DFT results

compound, symmetry, system, theory, remark, result
LiCaNi2Ge2 (lithium calcium nickel germanide), P-3m1, "(01-11) slab, treated as non-magnetic", r2SCAN, -, specific surface energy 1.05 J/m^2
NaPaSe2 (sodium protactinium selenide), R-3m, -, r2SCAN+rVV10, -, imaginary dielectric function ε2 (interband only) at 0.5 eV 13; imaginary dielectric function ε2 (interband only) at 0.75 eV 9.3; imaginary dielectric function ε2 (interband only) at 1 eV 12; imaginary dielectric function ε2 (interband only) at 1.25 eV 8.1; imaginary dielectric function ε2 (interband only) at 1.5 eV 7.0; imaginary dielectric function ε2 (interband only) at 2 eV 3.5
intermetallic MnFe2Pd9, P4/mmm, -, r2SCAN+SOC, -, μ₀M_spin 0.92 T
MgAs4 (101) on BaSrTi2O6 (110) [perovskite (100)], -, -, r2SCAN+rVV10, -, separation work 0.93 J/m^2; d_min (film–substrate) 2.04 Å; dipole-induced potential shift at the interface 0.57 eV
(100)-oriented defect chalcopyrite CdAl2Te4 surface, -, -, r2SCAN+rVV10, -, specific surface energy 0.55 J/m^2
CsCdCrCl6 (cesium cadmium chromium chloride), P312, -, r2SCAN+U+rVV10, -, magnetic moment per atom 0.00 μ_B/atom
intermetallic Hf4V3Mn5, Amm2, -, r2SCAN, "metallic, and in good metals electrons carry most of the heat", "B/G 1.59; speed of longitudinal sound waves 4.49 km/s; transverse elastic wave velocity vt 2.63 km/s; average sound speed v_avg 2.92 km/s; Debye temp. 347 K; κL,min 0.86 W m⁻¹ K⁻¹"
RbBF4, Cmcm, -, r2SCAN, -, energy above the convex hull 27 meV atom⁻¹; crystal binding energy relative to isolated atoms 4.97 eV/atom; ρ 2.65 g/cm^3
(100)-oriented intermetallic CaRhBi surface, Pnma, 10.9 Å slab, PBEsol, -, workfunction 3.97 eV
intermetallic Ca2Co3Au, R-3m, (10-10) in-plane biaxial strain of +1%, r2SCAN, -, electronic DOS in a window of about ±0.2 eV centered on the Fermi energy 0.592 states/eV per atom; spin polarisation near the Fermi level -58.71 %; highest spin moment of any atom 1.695 μ_B; E_strain 1.592 meV atom⁻¹; direction-averaged in-plane stress σip (positive for tension) 1.445 GPa
intermetallic CuPtAl3, P2/m, 1:1 superlattice, HSE06, -, volume 15.5 Å³/atom
amorphous Ge35Te34S31, -, -, r2SCAN, a learned potential made the glass, static dielectric constant 15.900
"crystalline CuRe in contact with a-Al2O3, with 2 O/nm² at the interface", -, -, r2SCAN with HSE06 band edges, a learned potential made the glass; doubtful, Schottky barrier Φp 3.689 eV
SnN2S2, C2/m, -, r2SCAN+rVV10, -, F_vib(50 K) 57 meV atom⁻¹; F_vib(100 K) 52 meV atom⁻¹; F_vib(200 K) 30 meV atom⁻¹; F_vib(600 K) -138 meV atom⁻¹; F_vib(1000 K) -376 meV atom⁻¹
CdZn5Se6, P3m1, -, PBEsol, doubtful, low-frequency dielectric constant 10.3
Ge(BF4)2, C2, -, r2SCAN+rVV10 shifted to the HSE06 gap, -, refractive index along the b axis at 589 nm 1.49; refractive index at 589 nm at 55° to the c axis 1.51; refractive index at 589 nm in a direction 32° from the a axis 1.53
Ta3BC2, I4/mmm, -, r2SCAN, -, Re εr at 633 nm wavelength 3.7; ε2 at 633 nm 8.7
Ti2InC (titanium indium carbide), P63/mmc, -, PET-OMat-S (machine-learned potential), -, softest optical mode frequency at q = 0 (negative if unstable) 61.99 cm^-1
NaInGe2O6, C2/c, -, r2SCAN, -, minimum germanium–oxygen bond distance d_min 1.71 Å; minimum indium–oxygen bond distance d_min 2.06 Å; minimum sodium–oxygen bond distance d_min 2.28 Å
C9H12N6O5, P-1, -, r2SCAN+rVV10, -, electron DOS mass mde 6.6 m₀; NC (300 K) 4.3e+20 cm⁻³; CB1–CB2 separation 0.01 eV; density-of-states mass md* for holes 22 m₀; effective valence band density of states (300 K) 2.6e+21 cm⁻³; energy separation between the two highest valence bands 0.01 eV
intermetallic La3RhZn, Fmmm, -, r2SCAN, -, La 5d contribution to N(EF) in states per eV per La atom 0.84; La 4f contribution to N(EF) in states per eV per La atom 0.10; Rh 4d contribution to N(EF) in states per eV per Rh atom 0.42; Zn 3d contribution to N(EF) in states per eV per Zn atom 0.012
Zn5In2O8 (zinc indium oxide), I-4m2, -, GAM, -, CBM effective mass 0.15 m₀
monoclinic Cu2SiS3, Cc, "S on Si's site, in the growth that favours it most", r2SCAN with HSE06 band edges, -, formation energy at the VBM for charge state -2 6.46 eV
CdSb2O6, P-31m, -, r2SCAN, without LO-TO splitting, ω_max(Γ) 665 cm^-1
AlNbO4 (001) on LaSeF (10-10), -, -, r2SCAN+rVV10, -, separation work 0.55 J/m^2; d_min (film–substrate) 1.81 Å; dipole-induced potential shift at the interface 0.21 eV
Sr4Hf3ZrO12 (strontium hafnium zirconium oxide), P-1, negative charge carriers (e⁻), r2SCAN+SOC, -, Seebeck coefficient S at T = 600 K and doping concentration 1e+18 cm⁻³ -623 μV/K; Seebeck coefficient S at T = 600 K and doping concentration 1e+19 cm⁻³ -427 μV/K; Seebeck coefficient S at T = 600 K and doping concentration 1e+20 cm⁻³ -243 μV/K; Seebeck coefficient S at T = 600 K and doping concentration 1e+21 cm⁻³ -102 μV/K
La5SnTe4 (lanthanum tin telluride), I4/m, -, "Eliashberg theory (on r2SCAN's linear response, with PBEsol's spin-orbit correction)", -, "γ (r2SCAN, with SOC correction if any) 16.17 mJ/(mol K²); anisotropic Eliashberg Tc (r2SCAN, with any spin-orbit correction) 0.0 K; λe-ph 0.29; isotropic Eliashberg Tc 0.0 K; λ⟨ω²⟩ (r2SCAN, with any SOC correction) 42 meV²; logarithmic moment ω_log of the Eliashberg spectral function at the r2SCAN level, after any spin-orbit correction 10.9 meV"
Ca2TbUO6 (calcium terbium uranium oxide), R3, -, r2SCAN+U, 4f levels left out, energy above the convex hull 3 meV atom⁻¹; ρ 6.44 g/cm^3; non-4f contribution to the total magnetic moment 1 μB per formula unit
BaAg2MgV2O8, P-3, "fluorine dopant on an oxygen site, Wyckoff position 2d (1/3, 2/3, 0.98), in equilibrium with the host's decomposition products", r2SCAN with HSE06 band edges, further charges may be stable, formation energy at the VBM for charge state 0 2.00 eV
Ti2Nb2VB6 (titanium niobium vanadium boride), Cmmm, -, r2SCAN, -, ωp 3.21 eV; root-mean-square Fermi velocity 4.36 ×10⁵ m/s; product of resistivity and mean free path 22.5 ×10⁻¹⁶ Ω m²; lowest plasma frequency ωp 2.54 eV; maximum plasma frequency 3.66 eV; resistivity–mean free path product along the best axis 17.9 ×10⁻¹⁶ Ω m²
FeAlF5 (iron aluminum fluoride), Immm, "(011) slab, outermost layer F, subsurface AlF, from the bulk band edges", HSE06, -, surface ionization energy 10.14 eV
(101)-oriented intermetallic Zr8Au surface, I4/mmm, 11.6 Å slab, mBEEF, doubtful: it includes the strain energy of another functional's geometry, specific surface energy 1.60 J/m^2